Calculated properties

crystal, symmetry, functional, optical reflectivity R at 450 nm [%], optical reflectivity R at 550 nm [%], optical reflectivity R at 633 nm [%], optical reflectivity R at 650 nm [%]
NiAsSe, Pca2₁, r2SCAN, 53, 49, 50, 50